Cu (copper) (R-3m); r2SCAN; cell volume V (hexagonal axes, 9 atoms) 103.0 Å³
Hf3CoPd2Al3 (P-62m); r2SCAN; unit cell volume 149.6 Å³; number of formula units Z 1
FeAu3Cl6 (P-31m); r2SCAN+U+rVV10; unit cell volume 218.1 Å³; number of atoms in the cell 10
ZnCdSn2P3As (P1); PBEsol; unit cell volume 194.3 Å³; number of formula units Z 1
TlYS2 (P63/mmc); r2SCAN; unit-cell volume 209.5 Å³; number of formula units Z 2
NbCdBr4 (C2/m); vdW-DF3-opt1; unit cell volume 327.3 Å³; number of formula units Z 2
CdHgS2 (I-42d); SevenNet-0+D3(BJ) (machine-learned potential); unit cell volume (16 atoms) 411.8 Å³
MoSTe (Cm); PBE+D3(BJ); conventional cell volume (18 atoms) 377.7 Å³
SnSe2 (tin diselenide) (R-3m); r2SCAN+rVV10; volume of the unit cell (hexagonal axes) 241.1 Å³; number of atoms in the cell 9
VWC2 (P-6m2); SevenNet-l3i5 (machine-learned potential); volume of the unit cell (Z = 1) 45.63 Å³; volume per atom 11.41 Å³
C6H8O4 (P1); r2SCAN+D3(BJ) (remark: doubtful); cell volume V 155.8 Å³; number of atoms in the cell 18
Li5InF8 (I-4m2); PBEsol; unit cell volume (28 atoms) 266.4 Å³
NbSe2F (Amm2); PBE; unit-cell volume (Z = 4) 440.7 Å³; volume per atom 27.54 Å³
RbAgFeF6 (Cccm); r2SCAN+U; volume of the conventional unit cell (Z = 4) 581.8 Å³
SnSi11 (R3); GFN1-xTB (tight binding); unit cell volume (hexagonal axes) 814.2 Å³; number of formula units Z 3
NbOClBr2 (C2); SevenNet-l3i5+D3(BJ) (machine-learned potential); conventional cell volume (20 atoms) 503.3 Å³
GeAsTe (P-3m1); r2SCAN+D4; unit cell volume 155.5 Å³; number of atoms in the cell 6
cubic SrRuO3 (Pm-3m); MACE-MPA-0 (machine-learned potential); cell volume V (Z = 1) 63.10 Å³
Pb2Zn3F12 (R-3); r2SCAN+rVV10; unit cell volume (hexagonal axes) 729.8 Å³; number of formula units Z 3
Au2ZnGeTe4 (I-42m); PBEsol; cell volume V (Z = 2) 472.0 Å³; volume per atom 29.50 Å³
NaTaW2N4 (R-3m); r2SCAN+rVV10; volume of the unit cell (hexagonal axes, 24 atoms) 252.0 Å³
PdF4 (palladium tetrafluoride) (Fdd2); MS-B86bl (remark: doubtful: it relaxed to a cell whose proportions differ from the given one's by over 8%); volume of the conventional unit cell (40 atoms) 554.8 Å³
LiAg2PCl6 (R3); r2SCAN+D3(BJ); unit cell volume (hexagonal axes) 940.9 Å³; number of formula units Z 3
orthorhombic lead chloride; r2SCAN; volume of the conventional unit cell 319.1 Å³; number of formula units Z 4